tetragonal FeSi2 (P42/mnm) by r2SCAN => volume of the conventional unit cell (Z = 2) 87.04 Å³
CdZn7 (Fm-3m) by r2SCAN => volume of the conventional unit cell (32 atoms) 493.5 Å³
Na3LiBe4Sb4 (I4mm) by r2SCAN => volume of the conventional unit cell 501.9 Å³, number of atoms in the cell 24
Y2Rh9B6 (P6/mmm) by r2SCAN => volume of the conventional unit cell 228.8 Å³, number of formula units Z 1, volume per atom 13.46 Å³
tetragonal AgAuTe2 (I-42d) by r2SCAN+rVV10 => volume of the conventional unit cell (Z = 4) 380.6 Å³
tetragonal Tm4GaS3 (I4/mmm) by r2SCAN+rVV10 => volume of the conventional unit cell 332.5 Å³, number of formula units Z 2, volume per atom 20.78 Å³
HoAlO3 (Pnma) by r2SCAN => volume of the conventional unit cell (Z = 4) 201.2 Å³
Sn5SiAs6 (Cm) by r2SCAN+D3(BJ) => volume of the conventional unit cell (24 atoms) 649.9 Å³
monoclinic Cs2CrUO6(IO3)2 (P21/c) by r2SCAN => volume of the conventional unit cell (72 atoms) 1364 Å³
rhombohedral MnS3 (R-3) by PBE => volume of the conventional unit cell (hexagonal axes, 24 atoms) 465.1 Å³
Ta3MoC4 (R-3m) by PET-MAD-S 1.6 (machine-learned potential) => volume of the conventional unit cell (hexagonal axes, 24 atoms) 261.9 Å³
rhombohedral KPbLaSn2Te5 (R3m) by HSE06+D3 => volume of the conventional unit cell (hexagonal axes) 1006 Å³, number of atoms in the cell 30
tetragonal SrCaCu2O4 (I-42m) by PBE => volume of the conventional unit cell 207.4 Å³, number of formula units Z 2
orthorhombic ZrS2 (Pca21) by r2SCAN => volume of the conventional unit cell (12 atoms) 242.4 Å³
tetragonal BaSr2In (P4mm) by r2SCAN => volume of the conventional unit cell 190.0 Å³, number of formula units Z 1
tetragonal Sc2CoIn (P4/mmm) by r2SCAN => volume of the conventional unit cell (4 atoms) 76.44 Å³
tetragonal CaLaInO4 (I4mm) by MACE-MPA-0 (machine-learned potential) => volume of the conventional unit cell (Z = 2) 213.1 Å³
tetragonal Lu2Os (I4/mmm) by r2SCAN => volume of the conventional unit cell (Z = 2) 138.6 Å³, volume per atom 23.10 Å³
tetragonal Ba2TiSi2O8 (P4bm) by r2SCAN => volume of the conventional unit cell (26 atoms) 381.4 Å³
cubic KO4Cl (F-43m) by PBE => volume of the conventional unit cell (24 atoms) 444.4 Å³
rhombohedral Sc4PdNi3 (R-3m) by r2SCAN => volume of the conventional unit cell (hexagonal axes) 390.0 Å³, number of formula units Z 3
tetragonal SrAg2P2 (I4/mmm) by SevenNet-0 (machine-learned potential) => volume of the conventional unit cell (10 atoms) 203.2 Å³, volume per atom 20.32 Å³
tetragonal Y3Ti3Al2C2 (P4mm) by PET-OMat-S (machine-learned potential) => volume of the conventional unit cell 187.7 Å³, number of atoms in the cell 10
monoclinic Mg4WTe3O16 (C2) by PET-OMAD-S+D3(BJ) (machine-learned potential) => volume of the conventional unit cell 533.6 Å³, number of atoms in the cell 48
SnZnPF (P4/mmm) by PBE => volume of the conventional unit cell (4 atoms) 78.32 Å³, volume per atom 19.58 Å³
trigonal ordered Sn0.4375Ge0.4375Si0.125 (P3m1) by PET-MAD-S 1.6 (machine-learned potential) => volume of the conventional unit cell (16 atoms) 446.1 Å³
cubic Zr4BN3 (Pm-3m) by OFR2 => volume of the conventional unit cell 99.76 Å³, number of atoms in the cell 8, volume per atom 12.47 Å³
rhombohedral Hf2Ta3C5 (R-3m) by optB88-vdW => volume of the conventional unit cell (hexagonal axes, Z = 3) 352.0 Å³
Co2Cu (P-3m1) by EAM (force field) => volume of the conventional unit cell (Z = 1) 34.07 Å³
rhombohedral Ag2Te3 (R-3m) by r2SCAN+rVV10 => volume of the conventional unit cell (hexagonal axes) 381.0 Å³, number of formula units Z 3
trigonal Hf4SnS3Se7 (P3m1) by HSE06+D3 => volume of the conventional unit cell 373.4 Å³, number of formula units Z 1
orthorhombic LiTiOF3 (Pna21) by r2SCAN => volume of the conventional unit cell (Z = 4) 255.4 Å³